First-principles data

formula, space group, system, method, remark, result
"Ga3InAs4 strained by +0.4% and capped with MgZn3Se4, cation layer first", -, -, DFT-PBEsol, -, abs(ε_barrier) 1.42 %
TmScS3, Pnma, -, DFT-PBE, -, elastic shear modulus 36 GPa; modulus of elasticity 92 GPa
LiBe2(BO3)F2, Ccc2, -, r2SCAN+rVV10, -, calculated density 1.77 g/cm3; formation energy ΔEcp relative to the most competing phases 47 meV atom⁻¹; cohesive energy per atom 5.91 eV/atom
Hf2TaC2N, P-3m1, -, DFT (r2SCAN), -, ρλ perpendicular to the c-axis 10.97 10⁻¹⁶ Ω m²; ρ0 × λ (∥ c) 23.15 10⁻¹⁶ Ω m²; ν (Hill average) 0.212; longitudinal sound velocity vl (polycrystalline) 6.370 km s⁻¹; vt (polycrystal) 3.851 km s⁻¹; Debye characteristic temperature from elastic data 557.9 K
BaFeF4, Cmc21, "Ni substituting for Fe, 1 in 4", DFT-PBE, -, substitution energy E_sub 0.47 eV
barium hydride bromide, P4/nmm, -, r2SCAN+rVV10, -, formation energy -1.69 eV/atom
cubic dimagnesium stannide, -, +3% biaxial strain parallel to (001), DFT-PBEsol, doubtful, electrical resistivity at 300 K 68.1 micro-ohm cm
Zn5HgS3Te3, P3m1, -, DFT (LDA), doubtful: the gap is so narrow that the bands may be crossed or inverted, computed electronic band gap 0.09 eV